DFT results

According to r2SCAN, Al2CrSe4 in C2/m has a volume of the unit cell (14 atoms) of 338.0 Å³.
At the r2SCAN+U level, LiAg$_{2}$BiNiO$_{5}$ in C2/m shows a unit-cell volume (Z = 4) of 537.2 Å³ and a volume per atom of 13.43 Å³.
At the r2SCAN+rVV10 level, Sr$_{6}$Au$_{2}$NS in P2$_{1}$/c shows a unit cell volume (20 atoms) of 599.2 Å³.
According to PET-MAD-S 1.6 (machine-learned potential), LaGa$_{2}$ intermetallic in P6/mmm has a unit cell volume (Z = 1) of 71.00 Å³.
According to PET-OMAD-S (machine-learned potential), strontium scandium oxide (Sr$_{3}$Sc$_{2}$O$_{6}$) in I4/mmm has a volume of the unit cell of 323.5 Å³ and a number of atoms in the cell of 22.
According to PBE, Ba$_{2}$Mg$_{3}$Zr$_{2}$Co$_{2}$ intermetallic in P2/m has a unit cell volume (Z = 1) of 229.7 Å³ and a volume per atom of 25.53 Å³.
According to r2SCAN, cesium rubidium arsenide (CsRb$_{2}$As) in Fm$\bar{3}$m has a volume of the unit cell (Z = 4) of 628.0 Å³ and a volume per atom of 39.25 Å³.
At the PBEsol level, CsNa$_{4}$LiBi$_{2}$ intermetallic in P3m1 shows a unit cell volume of 276.5 Å³, a number of atoms in the cell of 8 and a volume per atom of 34.56 Å³.